DFT results

We ran OFR2 on Ba2CrNbSO5 (I4mm) (remark: not the ground state) and found that its cell volume V is 289.1 Å³ and its number of formula units Z is 2.
We ran DFT (PBEsol) on CoTa (#51) and found that its cell volume V is 54.77 Å³ and its number of formula units Z is 2.
When P-WCu2S4 is calculated with r²SCAN+rVV10, the cell volume V (7 atoms) is 150.4 Å³.
We ran DFT (PBE) on In3As2Sb (#6) and found that its cell volume V (Z = 2) is 381.8 Å³.
We ran r2SCAN meta-GGA on Nb2Y2CSi2 (#12) and found that its cell volume V (14 atoms) is 263.6 Å³.
When Ir2Cu2S5O (P1) is calculated with DFT (PBEsol), the cell volume V is 156.8 Å³, the number of atoms in the cell is 10 and the volume per atom is 15.68 Å³.
We ran DFT (PBE) on InAlGaN3 (Cm) and found that its cell volume V (Z = 4) is 304.7 Å³.
When AlLiH4 (#65) is calculated with r²SCAN+rVV10, the cell volume V is 101.6 Å³ and the number of formula units Z is 2.
We ran MACE-MPA-0+D3(BJ) (machine-learned potential) on MgCs2Cl4 (#139) and found that its cell volume V is 439.9 Å³ and its number of atoms in the cell is 14.
When SnAuCu (#216) is calculated with r²SCAN+SOC, the cell volume V is 225.9 Å³ and the number of formula units Z is 4.
We ran r²SCAN+U on V2PbBaO6 (#25) and found that its cell volume V (10 atoms) is 133.4 Å³.
We ran MACE-MPA-0 (machine-learned potential) on SnPdBa (#194) and found that its cell volume V is 188.7 Å³ and its number of atoms in the cell is 6.
When TaAgO3 (#12) is calculated with r2SCAN meta-GGA, the cell volume V (20 atoms) is 266.0 Å³.
When RhAgIn2 (P4/mmm) is calculated with r2SCAN meta-GGA, the cell volume V (4 atoms) is 72.72 Å³.
When Ga3In2Sb5 (#5) is calculated with r²SCAN+SOC, the cell volume V is 625.2 Å³ and the number of formula units Z is 2.
When V3Ta2CN4 (#156) is calculated with HSE06 hybrid DFT, the cell volume V is 94.57 Å³ and the number of formula units Z is 1.
We ran r²SCAN+rVV10 on GdO2H2Cl (#99) and found that its cell volume V is 87.00 Å³ and its number of atoms in the cell is 6.
When TaTi3O3N (#25) is calculated with r2SCAN meta-GGA, the cell volume V is 252.2 Å³, the number of atoms in the cell is 24 and the volume per atom is 10.51 Å³.
When Li2Mg[B6O7(OH)6]2·2H2O (P-1) is calculated with r²SCAN+rVV10, the cell volume V (59 atoms) is 503.9 Å³.
We ran r2SCAN meta-GGA on Ra2B5O9I (#34) and found that its cell volume V (Z = 4) is 963.6 Å³ and its volume per atom is 14.17 Å³.
When Si4N4SO (#8) is calculated with HSE06 hybrid DFT, the cell volume V is 248.9 Å³ and the number of formula units Z is 2.
When WAs (#194) is calculated with DFT (PBEsol), the cell volume V is 124.6 Å³, the number of formula units Z is 4 and the volume per atom is 15.58 Å³.
When Sr3As2O6 (R3c) is calculated with r2SCAN meta-GGA, the cell volume V (hexagonal axes, 66 atoms) is 1078 Å³.
We ran r2SCAN meta-GGA on BaMgAg2Zn2 (P-3m1) and found that its cell volume V (6 atoms) is 139.4 Å³.
We ran r2SCAN meta-GGA on GdPt4In (F-43m) and found that its cell volume V (Z = 4) is 439.9 Å³.
We ran r2SCAN meta-GGA on CsCl-type ThSe and found that its cell volume V (2 atoms) is 49.18 Å³.
When Bi2O5 (C2/c) is calculated with r2SCAN meta-GGA, the cell volume V (28 atoms) is 377.2 Å³.
When H4MnAs3NS6 (#146) is calculated with HSE06 hybrid DFT, the cell volume V (hexagonal axes, 45 atoms) is 847.2 Å³.
We ran DFT (PBE) on MnTbSi2 (#62) and found that its cell volume V (16 atoms) is 268.0 Å³.
We ran r²SCAN+rVV10 on Li3TaSeS3 (R3m) and found that its cell volume V (hexagonal axes) is 661.9 Å³ and its number of atoms in the cell is 24.
When CdSn2CuO4 (#6) is calculated with DFT-LDA, the cell volume V is 129.2 Å³ and the number of atoms in the cell is 8.
When CeRu4P12 (Im-3) is calculated with optB86b-vdW, the cell volume V is 525.3 Å³ and the number of atoms in the cell is 34.